Computed values

Q: What does r2SCAN+rVV10 give for rhombohedral Ba2CaB2N4 (No. 166)?
A: The E_f is -1.33 eV atom⁻¹.